Simulation summary

tetragonal C1 N3 Sc4 (space group P4/mmm), partner: GaN(10-10) by r2SCAN with HSE06's edges => n-type Schottky barrier height on GaN(10−10) (r2SCAN with HSE06 band edges) 0.83 eV, hole Schottky barrier at the interface with GaN(10−10) from r2SCAN using HSE06 band edges 2.37 eV